Formula & Space group & Method & Result \\
\hline
PtF6 & Pnma & r²SCAN+rVV10 & volume of the conventional unit cell (28 atoms) 355.9 Å³ \\
ScCu2Al3 & P6/mmm & DFT-r2SCAN & volume of the conventional unit cell (Z = 1) 93.48 Å³; volume per atom 15.58 Å³ \\
La3O24ThW6 & P1 & DFT-HSE06 & volume of the conventional unit cell 1027 Å³; number of formula units Z 2; volume per atom 15.11 Å³ \\
Co15CuPbS32Zn7 & R3m & DFT-r2SCAN & volume of the conventional unit cell (hexagonal axes) 2695 Å³; number of formula units Z 3 \\
AlHg3La & I4mm & HSEsol & volume of the conventional unit cell (10 atoms) 233.6 Å³ \\
Mo4NbTi & Cmmm & DFT-HSE06 & volume of the conventional unit cell (12 atoms) 189.3 Å³ \\
Nb2O6Ta & P-421m & DFT-r2SCAN & volume of the conventional unit cell 212.9 Å³; number of formula units Z 2 \\
BaGe2InMg & I-4m2 & DFT-r2SCAN & volume of the conventional unit cell 255.9 Å³; number of formula units Z 2 \\
SnTe2 (tin ditelluride) & Fd-3m & MACE-MPA-0 (machine-learned potential) & volume of the conventional unit cell (Z = 16) 1630 Å³ \\
Hf2N4Zr & Cmcm & DFT-r2SCAN & volume of the conventional unit cell 335.4 Å³; number of formula units Z 4 \\
RbNaTiO3 & Cmcm & DFT-r2SCAN & volume of the conventional unit cell 356.9 Å³; number of formula units Z 4 \\
Fe4KO12Si3 & P-1 & r²SCAN+U & volume of the conventional unit cell (40 atoms) 504.0 Å³ \\
Al6InZn3 & P1 & MACE-MPA-0 (machine-learned potential) & volume of the conventional unit cell 174.0 Å³; number of atoms in the cell 10 \\
Ge2HfO6Zr & P4/mmm & DFT-PBE & volume of the conventional unit cell 139.2 Å³; number of atoms in the cell 10 \\
Fr4Na4TeSe3 & I4mm & DFT-r2SCAN & volume of the conventional unit cell 880.7 Å³; number of formula units Z 2 \\
CaGaNb6 & Cmcm & DFT-r2SCAN & volume of the conventional unit cell 2550 Å³; number of formula units Z 16 \\